Calculated properties

## brannerite-type V2ZnO6, Zn-site Ni
r2SCAN with HSE06 band edges results
0–0 transition energy for electron capture starting from charge state +1: 2.74 eV
Franck-Condon shift d_FC for capture of an electron by a center of charge +1: 0.75 eV
⟨ħω⟩ (e⁻ capture, initial q = +1): 75 meV
luminescence peak if a centre of charge +1 captures an electron radiatively: 1.99 eV
PL band width W(300 K) for electron capture by the +1 state: 0.59 eV

## beta-PbTeO3, Pb self-interstitial
r2SCAN with HSE06 band edges results
remark: further charges may be stable
0–0 transition energy for electron capture starting from charge state +4: 2.48 eV
Franck-Condon shift d_FC for capture of an electron by a center of charge +4: 1.17 eV
⟨ħω⟩ (e⁻ capture, initial q = +4): 54 meV
classical barrier for electron capture by multiphonon emission at a center of charge +4: 0.37 eV
luminescence peak if a centre of charge +4 captures an electron radiatively: 1.31 eV
PL band width W(300 K) for electron capture by the +4 state: 0.67 eV

## ilmenite-type TiSnO3 [R-3], Sb on Sn's site
r2SCAN+rVV10 with HSE06 band edges results
remark: further charges may be stable
zero-phonon line energy E_ZPL for capture of a hole by the defect with charge 0: 1.36 eV
Franck–Condon relaxation energy on hole trapping by the 0 charge state: 0.67 eV
mean phonon energy E_ph for capture of a hole by the 0 charge state: 68 meV
lower limit on the Huang–Rhys factor for hole capture by a center of charge 0: 10.0
classical activation barrier to radiationless hole capture at a centre of charge 0: 0.17 eV
PL band maximum ħω_max for radiative capture of a VBM hole in charge state 0: 0.69 eV

## Mg2P2Se6 [No. 148], Se-site Br
r2SCAN+rVV10 with HSE06 band edges results
zero-phonon line energy E_ZPL for capture of a hole by the defect with charge -1: 1.59 eV
Franck–Condon relaxation energy on hole trapping by the -1 charge state: 0.50 eV
mean phonon energy E_ph for capture of a hole by the -1 charge state: 22 meV
lower limit on the Huang–Rhys factor for hole capture by a center of charge -1: 22.9
classical activation barrier to radiationless hole capture at a centre of charge -1: 0.59 eV
PL band maximum ħω_max for radiative capture of a VBM hole in charge state -1: 1.09 eV

## Ti4Sr3BaO12 [No. 107], vacant O site, direct coordinates 0.25 0.25 0.51, Wyckoff symbol 8c
DD-RSH-CAM results
remark: further charges may be stable; By its imaginary polar vibration the perfect crystal would distort at 0 K, and these numbers are for the undistorted form
zero-phonon line energy E_ZPL for capture of a hole by the defect with charge +1: 3.79 eV
Franck–Condon relaxation energy on hole trapping by the +1 charge state: 0.96 eV
mean phonon energy E_ph for capture of a hole by the +1 charge state: 96 meV
lower limit on the Huang–Rhys factor for hole capture by a center of charge +1: 10.0
PL band maximum ħω_max for radiative capture of a VBM hole in charge state +1: 2.83 eV

## Tl3BS3 [No. 11], B on the S site, 4f site at (0.25, 0.59, 0.18)
r2SCAN with HSE06 band edges results
0–0 transition energy for electron capture starting from charge state +3: 1.38 eV
Franck-Condon shift d_FC for capture of an electron by a center of charge +3: 0.85 eV
luminescence peak if a centre of charge +3 captures an electron radiatively: 0.53 eV
PL band width W(300 K) for electron capture by the +3 state: 0.50 eV

## Pb2B2O5 [No. 1], O-site N, Wyckoff position 1a (0.3, 0.27, 0.84)
r2SCAN with HSE06 band edges results
0–0 transition energy for electron capture starting from charge state 0: 2.08 eV
Franck-Condon shift d_FC for capture of an electron by a center of charge 0: 1.16 eV
⟨ħω⟩ (e⁻ capture, initial q = 0): 72 meV
classical barrier for electron capture by multiphonon emission at a center of charge 0: 0.18 eV
luminescence peak if a centre of charge 0 captures an electron radiatively: 0.92 eV
PL band width W(300 K) for electron capture by the 0 state: 0.72 eV

## ordered Hf0.5Ti0.5O2 [No. 13], O-site N, on the 4g position, fractional coordinates 0.25, 0.44, 0.99
r2SCAN with HSE06 band edges results
remark: further charges may be stable
0–0 transition energy for electron capture starting from charge state 0: 3.26 eV
Franck-Condon shift d_FC for capture of an electron by a center of charge 0: 1.19 eV
⟨ħω⟩ (e⁻ capture, initial q = 0): 56 meV
lower bound on the electron–phonon coupling strength (Huang–Rhys S) for electron capture at defect charge 0: 21.1
classical barrier for electron capture by multiphonon emission at a center of charge 0: 0.91 eV
luminescence peak if a centre of charge 0 captures an electron radiatively: 2.07 eV

## zinc-blende AlSb, Al self-interstitial
r2SCAN+rVV10 with HSE06 band edges results
zero-phonon line energy E_ZPL for capture of a hole by the defect with charge 0: 1.60 eV
Franck–Condon relaxation energy on hole trapping by the 0 charge state: 0.09 eV
PL band maximum ħω_max for radiative capture of a VBM hole in charge state 0: 1.51 eV
full width at half maximum of the emission band at 300 K for hole capture at charge 0: 0.16 eV

## Bi10Mo3O24 [C2], Bi vacancy, site 4c at 0.24 0.48 0.81
r2SCAN with HSE06 band edges results
remark: further charges may be stable
0–0 transition energy for electron capture starting from charge state +1: 2.15 eV
Franck-Condon shift d_FC for capture of an electron by a center of charge +1: 1.39 eV
⟨ħω⟩ (e⁻ capture, initial q = +1): 83 meV
classical barrier for electron capture by multiphonon emission at a center of charge +1: 0.10 eV

## Cs3ZnH5 [I4/mcm], Ba on Cs's site, site 8h at 0.18 0.68 0
r2SCAN with HSE06 band edges results
remark: further charges may be stable
zero-phonon line energy E_ZPL for capture of a hole by the defect with charge 0: 2.91 eV
Franck–Condon relaxation energy on hole trapping by the 0 charge state: 0.54 eV
mean phonon energy E_ph for capture of a hole by the 0 charge state: 83 meV
classical activation barrier to radiationless hole capture at a centre of charge 0: 2.59 eV
PL band maximum ħω_max for radiative capture of a VBM hole in charge state 0: 2.37 eV
full width at half maximum of the emission band at 300 K for hole capture at charge 0: 0.52 eV

## Li5ReO6 [C2/m], Li vacancy, site 4h at 0 0.17 0.5
r2SCAN with HSE06 band edges results
0–0 transition energy for electron capture starting from charge state 0: 2.16 eV
Franck-Condon shift d_FC for capture of an electron by a center of charge 0: 1.31 eV
⟨ħω⟩ (e⁻ capture, initial q = 0): 57 meV
lower bound on the electron–phonon coupling strength (Huang–Rhys S) for electron capture at defect charge 0: 23.1
classical barrier for electron capture by multiphonon emission at a center of charge 0: 0.14 eV
luminescence peak if a centre of charge 0 captures an electron radiatively: 0.86 eV

## RbTiO(PO4) [Pna21], interstitial Rb
r2SCAN with HSE06 band edges results
remark: further charges may be stable
zero-phonon line energy E_ZPL for capture of a hole by the defect with charge 0: 3.74 eV
Franck–Condon relaxation energy on hole trapping by the 0 charge state: 0.92 eV
mean phonon energy E_ph for capture of a hole by the 0 charge state: 98 meV
lower limit on the Huang–Rhys factor for hole capture by a center of charge 0: 9.4
classical activation barrier to radiationless hole capture at a centre of charge 0: 2.17 eV
PL band maximum ħω_max for radiative capture of a VBM hole in charge state 0: 2.83 eV

## Ca2(Se2O5)(SeO3) [P-1], O vacancy, site 2i at 0.25 0.07 0.96
r2SCAN with HSE06 band edges results
remark: further charges may be stable
0–0 transition energy for electron capture starting from charge state +1: 2.86 eV
Franck-Condon shift d_FC for capture of an electron by a center of charge +1: 1.15 eV
⟨ħω⟩ (e⁻ capture, initial q = +1): 64 meV
classical barrier for electron capture by multiphonon emission at a center of charge +1: 0.63 eV
luminescence peak if a centre of charge +1 captures an electron radiatively: 1.71 eV
PL band width W(300 K) for electron capture by the +1 state: 0.70 eV

## wolframite-type WMgO4 [No. 13], O-site N, on the 4g position, fractional coordinates 0.28, 0.39, 0.06
r2SCAN with HSE06 band edges results
remark: further charges may be stable
0–0 transition energy for electron capture starting from charge state 0: 2.63 eV
Franck-Condon shift d_FC for capture of an electron by a center of charge 0: 1.22 eV
⟨ħω⟩ (e⁻ capture, initial q = 0): 64 meV
lower bound on the electron–phonon coupling strength (Huang–Rhys S) for electron capture at defect charge 0: 19.1
classical barrier for electron capture by multiphonon emission at a center of charge 0: 0.41 eV
luminescence peak if a centre of charge 0 captures an electron radiatively: 1.41 eV

## ordered In0.25Ga0.75As [No. 215], vacant In site
r2SCAN+rVV10 with HSE06 band edges results
remark: further charges may be stable
0–0 transition energy for electron capture starting from charge state -1: 0.56 eV
Franck-Condon shift d_FC for capture of an electron by a center of charge -1: 0.20 eV
⟨ħω⟩ (e⁻ capture, initial q = -1): 16 meV
lower bound on the electron–phonon coupling strength (Huang–Rhys S) for electron capture at defect charge -1: 12.2
classical barrier for electron capture by multiphonon emission at a center of charge -1: 0.17 eV
luminescence peak if a centre of charge -1 captures an electron radiatively: 0.36 eV